[rigid-ion Morse (force field)] SiO2 (#72): conventional cell volume (36 atoms) = 434.7 Å³, volume per atom = 12.08 Å³
[DFT-r2SCAN] In2GaP2As (Imm2): conventional cell volume = 295.8 Å³, number of atoms in the cell = 12
[DFT-r2SCAN] CaAuAl (#11): conventional cell volume = 383.9 Å³, number of atoms in the cell = 18
[DFT-r2SCAN] LaAu2Ga3 (C2/m): conventional cell volume = 497.5 Å³, number of formula units Z = 4, volume per atom = 20.73 Å³
[r2SCAN+U] AlMoO4 (#65): conventional cell volume (12 atoms) = 120.0 Å³
[DFT-r2SCAN] chlormanganokalite (K4MnCl6): conventional cell volume (hexagonal axes) = 1847 Å³, number of atoms in the cell = 66
[DFT-PBEsol] RaO (#194): conventional cell volume (4 atoms) = 87.53 Å³
[DFT-r2SCAN] rock-salt LiCl (Fm-3m): conventional cell volume (Z = 4) = 135.1 Å³
[DFT-r2SCAN] TiCoB4 (Cmmm): conventional cell volume = 192.7 Å³, number of formula units Z = 4
[BLYP] BaPbMoWO8 (#82): conventional cell volume (Z = 2) = 415.4 Å³, volume per atom = 17.31 Å³
[DFT (LDA)] Ca2SeO (P4/mmm): conventional cell volume (Z = 1) = 77.48 Å³
[DFT-HSE06] delafossite CuAlO2 (R-3m): conventional cell volume (hexagonal axes, Z = 3) = 119.5 Å³
[SevenNet-0 (machine-learned potential)] Co2Ga3 (#116): conventional cell volume = 279.8 Å³, number of atoms in the cell = 20
[DFT-r2SCAN] Nb8Mo6O7 (#123): conventional cell volume = 283.9 Å³, number of formula units Z = 1, volume per atom = 13.52 Å³
[DFT-r2SCAN] CoPdSi2 (#4): conventional cell volume (8 atoms) = 97.96 Å³, volume per atom = 12.25 Å³
[r2SCAN+rVV10] ZrZn3 (Pm-3m): conventional cell volume = 65.05 Å³, number of atoms in the cell = 4